BaCr2(P2O7)2(010) surface (No. 2), terminated by a half layer of Ba over O, from the bulk band edges / HSE06 / surface ionization energy 7.32 eV
Sr2MgAg3Zn4 (No. 115) / r²SCAN / interband ε2 (3 eV) 3.8 / interband ε2 (5 eV) 3.1
BaSrNiVO6 (No. 216) / PBEsol / net magnetic moment 0.09 μB/atom
Ca2ScRh4Sb3 (No. 115) / r²SCAN / formation energy -0.87 eV/atom
KB3S5 (No. 1), ε_[010] = +1.2%, uniaxial / MACE-MPA-0 (machine-learned potential) / energy relative to the unstrained cell 1.046 meV/atom / uniaxial stress, positive in tension 1.296 GPa
C20H24N2O10 (No. 2) / r²SCAN+rVV10 / bulk modulus 25 GPa
Ba5Ag2Ga (No. 140) / r²SCAN / density 4.98 g/cm³
magnetite (Fe3O4) (Fd-3m), at 20 GPa / r²SCAN / density of states within about 0.4 eV of the Fermi level 0.413 states/eV per atom / spin polarisation near the Fermi level -97.28 %
ordered GaSb0.125As0.875 (No. 216), temp. 600 K / r²SCAN / lattice thermal conductivity 13 W/(m K) / isotopically pure lattice thermal conductivity 13 W/(m K) / lattice thermal conductivity in 100 nm grains 6.6 W/(m K) / lattice thermal diffusivity 7.3 mm²/s / isochoric heat capacity 1.73 MJ/(m³ K) / heat capacity weighted anharmonic linewidth percent of frequency 1.2
LiGd2RuO6 (No. 14) / r²SCAN / density 7.47 g/cm³ / energy above competing phases -19 meV/atom / cohesive energy 5.97 eV/atom
TlPO4 (Cmcm) / r²SCAN / formation energy -1.76 eV/atom
Hg24Zn7TaSe32 (I-42m) / r²SCAN+rVV10 / shear modulus 14 GPa / Young's modulus 40 GPa
PbSbS2Cl (No. 11) / r²SCAN+rVV10 shifted to the HSE06 gap / refractive index at 589 nm (nearly perpendicular to the bc plane) 2.69 / refractive index at 589 nm (at 4° from c) 3.15 / refractive index at 589 nm (along b) 4.72
Be3Mn4Si3O12Te (No. 218) / r²SCAN+U / sizes of spin moments (with spin-orbit coupling, Mn) 4.12 μB
ordered Ta0.5Nb0.5S2 (No. 156), superlattice with 4/4 periodicity / optB86b-vdW (remark: doubtful: it includes the strain energy of another functional's geometry) / formation energy -1.20 eV/atom
Li3AgO3 (P42/mnm) / HSE06 / calculated band gap 2.85 eV